Calculated properties

Formula  Symmetry  Functional  Result
BeZnHg3Te5  P1  HSE06 hybrid DFT  unit-cell volume (Z = 1) 309.1 Å³
orthorhombic sodium copper hafnium selenide (NaCuHf$_{2}$Se$_{5}$)  Cmcm  r2SCAN+rVV10  volume of the conventional unit cell 826.6 Å³; number of formula units Z 4
tetragonal Tc-Cu-Al compound TcCuAl$_{2}$  P4/mmm  r2SCAN meta-GGA  unit cell volume (4 atoms) 53.16 Å³
trigonal HfSn$_{3}$S$_{5}$Te$_{3}$  P3m1  rev-vdW-DF2  unit cell volume (Z = 1) 312.9 Å³; volume per atom 26.08 Å³